| compound | space group | case | functional | remark | result |
|---|---|---|---|---|---|
| BiIrY | F-43m, no. 216 | - | r2SCAN+rVV10 | - | ε<sub>2</sub> at 3 eV excluding the intraband (Drude) term 8.0; ε<sub>2</sub> at 5 eV excluding the intraband (Drude) term 12 |
| Ca<sub>2</sub>MgSe<sub>3</sub> | Immm, no. 71 | - | r²SCAN | - | electron band mass 0.43 m_0 |
| niningerite (MgS) | - | hole carriers | r2SCAN + spin-orbit coupling | - | maximum power factor divided by relaxation time at 300 K 23 ×10¹⁰ W/(m K² s); maximum power factor divided by relaxation time at 600 K 64 ×10¹⁰ W/(m K² s); maximum power factor divided by relaxation time at 900 K 100 ×10¹⁰ W/(m K² s) |
| Co<sub>2</sub>F<sub>2</sub>O<sub>3</sub>Se | Pnma, no. 62 | - | r2SCAN+U | - | maximum phonon frequency 832 cm-1; arithmetic mean of the phonon frequencies 323 cm-1; Debye temperature from the first moment of the phonon density of states 619 K; largest phonon DOS gap 89 cm-1; E<sub>ZPE</sub> 60.0 meV atom⁻¹; specific heat at constant volume at 298 K 0.564 J g⁻¹ K⁻¹ |
| Mo<sub>2</sub>N<sub>2</sub>SiTi | P4mm, no. 99 | - | TM | - | computed energy gap 0.00 eV |
| RbLaSe<sub>2</sub>(10-11)/PaOBr<sub>3</sub>(001) interface | - | - | r2SCAN+rVV10 | - | work of separation per unit area 0.27 J/m^2; shortest interatomic distance across the interface 3.30 Å; interface dipole -1.05 eV |
| O<sub>12</sub>TiTl<sub>2</sub>W<sub>3</sub> | C2, no. 5 | - | r2SCAN shifted to the HSE06 gap | - | E<sub>onset</sub> (direct absorption, α = 1/μm) 4.30 eV; computed optical absorption onset relative to E<sub>g</sub> 0.07 eV; E<sub>onset</sub> (direct absorption, α = 10/μm) 4.52 eV; direct contribution to the absorption coefficient at 589 nm 0.00 per μm; theoretical maximum power conversion efficiency of a 0.5 μm thick solar cell from direct absorption 0.0 % |
| Ag<sub>2</sub>BiSe<sub>4</sub>Sn | R3m, no. 160 | - | r²SCAN | - | interband ε<sub>2</sub> averaged over 800–2500 nm 9.5 |
| rhombohedral KNbO3 | R3m | +0.5% uniaxial strain along [1-100] | SCAN | doubtful: the cells may differ in a second way, such as a distortion that only some of them made, so their differences needn't come from the stated change | computed minimum direct band gap 3.561 eV |
| Na2O7TeU | Ama2, no. 40 | - | r²SCAN | - | rms vibrational amplitude of sodium along a single axis at T = 298 K 0.142 Å; rms vibrational amplitude of uranium along a single axis at T = 298 K 0.069 Å; rms vibrational amplitude of tellurium along a single axis at T = 298 K 0.061 Å; rms vibrational amplitude of oxygen along a single axis at T = 298 K 0.101 Å |
| CdInPSe | R3m, no. 160 | - | HSE06 | doubtful: it includes the strain energy of another functional's geometry | ΔE<sub>f</sub> -0.52 eV/atom |
| FMgMn<sub>5</sub>O<sub>9</sub> | P1, no. 1 | - | r2SCAN+U shifted to the HSE06 gap | - | E<sub>onset</sub> (direct absorption, α = 1/μm) 3.10 eV; computed optical absorption onset relative to E<sub>g</sub> 0.14 eV; direct contribution to the absorption coefficient at 589 nm 0.00 per μm; theoretical maximum power conversion efficiency of a 0.5 μm thick solar cell from direct absorption 3.5 % |